Within HSE06, AlCrCl6 (C2) is found to have a sizes of the largest moments within atomic spheres (Cr) of 2.76 μB.
AgO8RuS2 (C2/m) was studied in HSE06, where its sizes of the largest moments within atomic spheres (Ru) equals 0.65 μB.